First-principles data

calcium cadmium oxide Ca3CdO4 [Imm2, No. 44], wavelength: 248, thickness: 2000, diameter: 50, bias: 3, gap: HSE06, bands: semilocal, electron mobility: 50
functional: a photodiode's simulation (drift-diffusion from r2SCAN and HSE06, with an input set by hand)
remark: with an input set by hand
photodiode 3 dB bandwidth: 3.08 GHz
QE (λ = 248 nm): 100 %
bandwidth × quantum efficiency: 3.08 GHz
photocurrent density at saturation: 169.5 A/cm²

tin selenide SnSe2 [P21/c, No. 14]
functional: a photodiode's simulation (drift-diffusion, with HSE06's gap and AMSET on r2SCAN's bands)
photodiode 3 dB bandwidth: 3.59 GHz
bandwidth × quantum efficiency: 3.59 GHz
photocurrent density at saturation: 149.2 A/cm²
QE (λ = 355 nm): 100 %

Cs2Zr(BO3)2 [R-3m, No. 166]
functional: a photodiode's simulation (drift-diffusion, with HSE06's gap and AMSET on r2SCAN's bands)
photodiode 3 dB bandwidth: 1.828 GHz
bandwidth × quantum efficiency: 0.04 GHz
photocurrent density at saturation: 701.6 A/cm²
QE (λ = 213 nm): 2 %